Q: What does r2SCAN+U give for monoclinic cerous arsenate (P2_1/c)?
A: The 11 component of the elastic stiffness tensor in Voigt notation is 205 GPa, the 12 component of the elastic stiffness tensor in Voigt notation is 56.2 GPa, the 13 component of the elastic stiffness tensor in Voigt notation is 69.8 GPa, the 22 component of the elastic stiffness tensor in Voigt notation is 191 GPa, the 23 component of the elastic stiffness tensor in Voigt notation is 74.8 GPa and the 33 component of the elastic stiffness tensor in Voigt notation is 174 GPa.

Q: What does DFT (r2SCAN) give for tetragonal ScNi2Ge2Si (I4/mmm)?
A: The 11 component of the elastic stiffness tensor in Voigt notation is 227 GPa, the 12 component of the elastic stiffness tensor in Voigt notation is 42.4 GPa, the 13 component of the elastic stiffness tensor in Voigt notation is 112 GPa, the 33 component of the elastic stiffness tensor in Voigt notation is 224 GPa, the 44 component of the elastic stiffness tensor in Voigt notation is 66.9 GPa and the 66 component of the elastic stiffness tensor in Voigt notation is 48.7 GPa.